With Boltzmann equation in PET-MAD, on a structure that the potential relaxed and DFT didn't, we obtain for CuBe2GaTe4 (I-4) (temperature: 300) a directionally averaged lattice contribution to the thermal conductivity at 300 K (MLFF + BTE) of 17.86 W/m·K, a largest eigenvalue of the κl tensor at 300 K (MLIP + BTE) of 18.42 W/m·K, a min. principal κL (300 K, BTE, MLIP) of 16.74 W/m·K, a ratio of maximum to minimum directional lattice thermal conductivity at 300 K from the Boltzmann transport equation with a machine learning interatomic potential of 1.10, a direction-averaged LTC in the isotopically pure limit at 300 K (MLP-based phonon BTE) of 18.62 W/m·K and a mean frequency-normalised phonon linewidth at 300 K from MLIP-based Boltzmann transport of 0.70 %.